Calculated properties

crystal & symmetry & functional & remark & energy of formation [eV/atom] & observed \\
\hline
3R-copper scandium oxide & - & r2SCAN meta-GGA & - & -2.59 & - \\
MoPt$_2$Si$_3$ & Pmc2$_1$, #26 & r2SCAN meta-GGA & - & -0.65 & - \\
SrZn$_2$N$_2$ & P-3m1, #164 & SevenNet-0 (machine-learned potential) & - & -0.30 & - \\
MgBe7O8 & P3m1 & r2SCAN meta-GGA & - & -2.90 & - \\
Mg6Zn3HgS2Te8 & Cm & HSE06 hybrid DFT & - & -0.84 & - \\
La$_9$Y$_2$Sc & P4/mmm, #123 & r2SCAN meta-GGA & - & 0.01 & - \\
CdZn3SiO6 & R3m & DFT (PBEsol) & - & -1.46 & - \\
YSc$_3$In$_2$N$_6$ & P2/m, #10 & vdW-DF3-opt2 & - & -1.32 & - \\
SrAu$_6$Ga$_2$ & C2/m, #12 & r2SCAN meta-GGA & - & -0.35 & - \\
AuSe2Br6 & P-1 & MS-B86bl & doubtful: it includes the strain energy of another functional's geometry & -0.04 & - \\
garnet-type Ca$_3$Tm$_2$Ge$_3$O$_{12}$ & - & r2SCAN meta-GGA & - & -2.96 & - \\
Sc5Ir4Pd & P4/mmm & r2SCAN meta-GGA & - & -1.08 & - \\
ScZr$_2$N$_3$ & P4/nmm, #129 & r2SCAN meta-GGA & - & -2.04 & - \\
Y4Ni3PdSi2 & Cm & r2SCAN meta-GGA & - & -0.73 & - \\
MoO(AsF$_6$)F$_3$ & P2$_1$/c, #14 & r²SCAN+rVV10 & - & -2.45 & - \\
hexagonal Laves phase LaOs$_2$ & - & r²SCAN+D4 & - & -0.06 & - \\
Ba$_3$Hf$_4$Ta$_4$O$_{21}$ & Cmcm, #63 & r2SCAN meta-GGA & - & -3.46 & - \\
HfZr$_3$Sb$_2$P$_2$ & P3m1, #156 & r2SCAN meta-GGA & - & -1.24 & - \\
RhPd2Pt5 & Fmmm & r2SCAN meta-GGA & - & -0.03 & - \\
cadmium metaarsenate (CdAs$_2$O$_6$) & P-31m, #162 & r2SCAN meta-GGA & - & -1.41 & - \\
Y3AgSnS7 & P63 & r2SCAN meta-GGA & - & -1.61 & - \\
PbHg$_2$STe$_2$ & P3m1, #156 & DFT (PBEsol) & - & -0.19 & - \\
Rb$_2$TlBr$_3$ & Immm, #71 & RPA@r²SCAN & doubtful: it includes the strain energy of another functional's geometry & -1.74 & - \\
RhZn$_4$Ga & C2/c, #15 & r2SCAN meta-GGA & - & -0.22 & - \\
TiPt & P-3m1, #164 & r2SCAN meta-GGA & - & -0.96 & - \\
BaRuPtO$_6$ & P-31m, #162 & r2SCAN meta-GGA & - & -1.40 & - \\
Ag$_5$Pt & Pmmm, #47 & AM05 & doubtful: it includes the strain energy of another functional's geometry & 0.02 & - \\
Sc$_4$Rh$_2$CuIn & R-3m, #166 & r2SCAN meta-GGA & - & -0.67 & - \\
chromium(II) fluoride (CrF$_2$) & P2$_1$/c, #14 & BLYP & - & -2.42 & formation enthalpy = -761.5 kJ/mol (298 K) \\
BaMg$_2$As$_2$O$_8$ & R-3, #148 & optB86b-vdW & doubtful: it includes the strain energy of another functional's geometry & -2.31 & - \\
Nb2Fe & I4/mcm & HSE06 hybrid DFT & - & 0.40 & - \\
MgZnCdSe$_3$ & P1, #1 & MACE-MPA-0 (machine-learned potential) & - & -0.86 & - \\